Simulation summary

SrPbTi₂O₆ in Amm2, orthorhombic; PBEsol; conventional cell volume: 242.9 Å³; number of atoms in the cell: 20